formula  symmetry  measured  method  remark  result
MnCoB  P4/mbm  -  r2SCAN meta-GGA  -  maximum local magnetic moment 3.04 Bohr magnetons; magnetisation μ<sub>0M</sub> 1.85 T; Fermi-level spin polarization magnitude 19 %
YNb<sub>2</sub>V<sub>2</sub>Fe<sub>8</sub>  P6/mmm  -  r2SCAN meta-GGA  -  maximum local magnetic moment 2.74 Bohr magnetons; magnetisation μ<sub>0M</sub> 0.00 T; Fermi-level spin polarization magnitude 0.0 %
CoF3  I4/m  CoF3 (rhombohedral VF3 type, R-3c): ordered moment 4.4 μB (for Co, neutron diffraction)  r2SCAN+U  -  maximum local magnetic moment 3.10 Bohr magnetons; magnetisation μ<sub>0M</sub> 0.00 T; energy by which FM order is favored over the best competing order -164.3 meV per magnetic atom
NiCo<sub>2</sub>SbO<sub>6</sub>  R3  -  r2SCAN meta-GGA  -  maximum local magnetic moment 2.49 Bohr magnetons; magnetisation μ<sub>0M</sub> 0.11 T; energy by which FM order is favored over the best competing order -9 meV per magnetic atom
MoF<sub>3</sub> (molybdenum(III) fluoride)  R-3c  ordered moment 3 μB (rhombohedral VF3 type, for Mo, approximate, neutron diffraction)  r2SCAN meta-GGA  -  maximum local magnetic moment 1.70 Bohr magnetons
Mn<sub>2</sub>Ni<sub>2</sub>SnAs  I-42d  -  r2SCAN meta-GGA  -  maximum local magnetic moment 3.72 Bohr magnetons; magnetisation μ<sub>0M</sub> 0.92 T; Fermi-level spin polarization magnitude 32 %; energy by which FM order is favored over the best competing order 159 meV per magnetic atom
Tl<sub>2</sub>Co<sub>3</sub>Se<sub>4</sub>  Ibam  -  r2SCAN meta-GGA  -  maximum local magnetic moment 2.18 Bohr magnetons; magnetisation μ<sub>0M</sub> 0.00 T; energy by which FM order is favored over the best competing order -164 meV per magnetic atom
LiWF<sub>6</sub>  P-1  -  r2SCAN+U  the magnetic order is undecided  maximum local magnetic moment 0.45 Bohr magnetons; magnetisation μ<sub>0M</sub> 0.11 T; energy by which FM order is favored over the best competing order 0.0 meV per magnetic atom
BaUAu<sub>4</sub>  P6/mmm  -  DFT (PBE)  -  maximum local magnetic moment 2.46 Bohr magnetons; magnetisation μ<sub>0M</sub> 0.00 T; Fermi-level spin polarization magnitude 0.0 %; energy by which FM order is favored over the best competing order -1 meV per magnetic atom
FeTa<sub>4</sub>Te<sub>4</sub>  Ibam  -  r2SCAN+rVV10  -  maximum local magnetic moment 1.41 Bohr magnetons; magnetisation μ<sub>0M</sub> 0.00 T; Fermi-level spin polarization magnitude 0.0 %; energy by which FM order is favored over the best competing order -14 meV per magnetic atom
Cs2AgHgCl6  I4/mmm  -  r2SCAN+rVV10  -  maximum local magnetic moment 0.28 Bohr magnetons; magnetisation μ<sub>0M</sub> 0.00 T; energy by which FM order is favored over the best competing order -29 meV per magnetic atom
Co2CrSbO6  R3  -  r2SCAN+U  -  maximum local magnetic moment 2.59 Bohr magnetons; magnetisation μ<sub>0M</sub> 0.33 T; energy by which FM order is favored over the best competing order -37 meV per magnetic atom
Ba<sub>3</sub>CuPdO<sub>5</sub>  Cmmm  -  r2SCAN meta-GGA  -  maximum local magnetic moment 0.48 Bohr magnetons; magnetisation μ<sub>0M</sub> 0.00 T; energy by which FM order is favored over the best competing order -73 meV per magnetic atom
UBiPo  I4/mmm  -  r2SCAN+rVV10  -  maximum local magnetic moment 2.75 Bohr magnetons; magnetisation μ<sub>0M</sub> 0.00 T; Fermi-level spin polarization magnitude 0.0 %; energy by which FM order is favored over the best competing order -9 meV per magnetic atom
EuPt<sub>2</sub>H<sub>6</sub>  P4/mmm  -  r2SCAN meta-GGA  -  maximum local magnetic moment 6.63 Bohr magnetons; magnetisation μ<sub>0M</sub> 0.00 T; Fermi-level spin polarization magnitude 0.0 %; energy by which FM order is favored over the best competing order -5 meV per magnetic atom
NaLi<sub>2</sub>FeF<sub>6</sub>  R3  -  r2SCAN+U  the magnetic order is undecided  maximum local magnetic moment 4.09 Bohr magnetons; magnetisation μ<sub>0M</sub> 0.54 T; energy by which FM order is favored over the best competing order 0.0 meV per magnetic atom